| crystal | symmetry | case | method | remark | result |
|---|---|---|---|---|---|
| Na3Ag5Br8 | R-3m | - | r2SCAN+rVV10 | - | ⟨V_Bader⟩(Na) 9.3 Å3; ⟨V_Bader⟩(Ag) 20.0 Å3; ⟨V_Bader⟩(Br) 32.6 Å3 |
| Y2AuGe2 | P4/mbm | - | r2SCAN | - | bare conduction-electron plasma energy Ep 3.70 eV; minimum unscreened plasma energy over polarizations 3.52 eV; lowest-energy plasmon 14.62 eV; solar absorptance at zero transmittance 50 %; visible transmittance T_vis at a film thickness of 10 nm 23 %; hyperbolic bandwidth 0.00 eV |
| V5S8 | C2/m | - | Meep, on r2SCAN with the gap of HSE06 | - | extinction ratio of the wire-grid polariser at a wavelength of 365 nm 21.4 dB; wire-grid transmittance T at λ = 365 nm 69 % |
| Sc2PdGa | P4/mmm | - | r2SCAN | metallic, and in good metals electrons carry most of the heat | B/G 2.29; speed of longitudinal sound waves 5.14 km/s; shear sound velocity 2.70 km/s; average sound speed v_avg 3.02 km/s; characteristic Debye temperature Θ 341 K; minimum lattice thermal conductivity 0.84 W/m·K |
| W2FeB2 | Immm | - | r2SCAN | - | main component Vzz of the EFG tensor at W 2.77 ×10²¹ V/m²; ηQ(W) 0.04; main component Vzz of the EFG tensor at Fe 2.69 ×10²¹ V/m²; ηQ(Fe) 0.82; main component Vzz of the EFG tensor at B -0.37 ×10²¹ V/m²; ηQ(B) 0.58 |
| Sr2PN3 | Cmce | conduction electrons | r2SCAN+SOC | - | peak relaxation-time-normalized power factor at 300 K 7.6 ×10¹⁰ W/(m K² s); peak relaxation-time-normalized power factor at 600 K 23 ×10¹⁰ W/(m K² s); peak relaxation-time-normalized power factor at 900 K 39 ×10¹⁰ W/(m K² s) |
| Mn4N3 | I4/mmm | - | r2SCAN+DMFT at 600 K | - | DMFT fractional weight of one magnetic ion species in the states at the poorer gap edge 0.00 %; average long-lived magnetic moment of the Mn atoms from DMFT 3.23 Bohr magnetons |
| Al2Si2O7 | C2/c | aluminum self-interstitial (Al_i), in the growth environment that most promotes this defect | r2SCAN with HSE06 band edges | further charges may be stable | energy of formation for net charge +3 with the electron chemical potential at the VBM -8.13 eV; energy of formation for net charge +1 with the electron chemical potential at the VBM 2.24 eV |